Computed values

We ran r²SCAN+U on RbNaCoO3 (P21/m) and found that its net magnetic moment μ is 0.0 μ_B/atom.

When LuCu3Ga2 (Cmmm) is calculated with r²SCAN, the net magnetic moment μ is 0.0 μ_B/atom.